Calculated properties

r²SCAN predicts that AuPu(PO4)2 (space group #12) has a calculated SOC-corrected band gap of 0.00 eV.
HSE06 predicts that RhPdPtSb (space group P4/nmm) has a calculated SOC-corrected band gap of 0.00 eV.